1. La3Ga5Al6 (Pmmn): r2SCAN plasma frequency 2.78 eV, rms Fermi velocity 4.58 ×10⁵ m/s, resistivity times mean free path 32.5 ×10⁻¹⁶ Ω m², lowest plasma frequency 1.99 eV, highest plasma frequency 3.11 eV, resistivity times mean free path along best axis 26.0 ×10⁻¹⁶ Ω m²
2. ordered In$_{0.375}$Ga$_{0.375}$Al$_{0.25}$P (Pm, monoclinic), Ge atom occupying a Ga lattice site (Ge$_\text{Ga}$) (site 1 of 3), 1 out of 6: HSE06 calculated widest gap near the Fermi level 0.763 eV, calculated gap between filled and empty levels 0.000 eV
3. zinc-blende AlAs, conduction electrons: r2SCAN + SOC Seebeck coefficient at 300 K (doping 1e+18 per cm³) -458 μV/K, Seebeck coefficient at 300 K (doping 1e+19 per cm³) -264 μV/K, Seebeck coefficient at 300 K (doping 1e+20 per cm³) -100 μV/K, Seebeck coefficient at 300 K (doping 1e+21 per cm³) -28 μV/K
4. beta-SrSi$_{2}$: HSE06 + SOC undoped Seebeck coefficient (a, 300 K) -2 μV/K, undoped Seebeck coefficient (a, 600 K) -4 μV/K, undoped Seebeck coefficient (a, 900 K) -5 μV/K, undoped Seebeck coefficient (c, 300 K) 0 μV/K, undoped Seebeck coefficient (c, 600 K) 0 μV/K, undoped Seebeck coefficient (c, 900 K) 1 μV/K